First-principles data

Crystal & Symmetry & Method & Result \\
\hline
Mg$_{4}$GaSn & C2/m & r²SCAN & energy above hull (E$_{hull}$) 129 meV atom⁻¹; cohesive energy (E$_{coh}$) 2.24 eV/atom; density of states at the Fermi energy 0.40 per eV per atom; band value of the electronic specific heat coefficient 5.58 mJ/(mol K²); mass density 3.69 g/cm^3; ΔE$_{f}$ with SOC -0.078 eV/atom \\
Y$_{2}$AgAu & P4/mmm & r²SCAN & energy above hull (E$_{hull}$) 13 meV atom⁻¹; cohesive energy (E$_{coh}$) 4.26 eV/atom; density of states at the Fermi energy 0.54 per eV per atom; band value of the electronic specific heat coefficient 5.12 mJ/(mol K²); mass density 8.56 g/cm^3; ΔE$_{f}$ with SOC -0.644 eV/atom \\
La$_{6}$Mg$_{23}$Ir & Fm$\bar{3}$m & r²SCAN & energy above hull (E$_{hull}$) 0.0 meV atom⁻¹; cohesive energy (E$_{coh}$) 2.52 eV/atom; density of states at the Fermi energy 0.86 per eV per atom; band value of the electronic specific heat coefficient 60.9 mJ/(mol K²); mass density 3.35 g/cm^3; ΔE$_{f}$ with SOC -0.181 eV/atom \\
Nb$_{4}$Cu$_{3}$ & P6/mmm & r²SCAN & energy above hull (E$_{hull}$) 28 meV atom⁻¹; cohesive energy (E$_{coh}$) 5.33 eV/atom; density of states at the Fermi energy 0.83 per eV per atom; band value of the electronic specific heat coefficient 13.72 mJ/(mol K²); mass density 8.78 g/cm^3 \\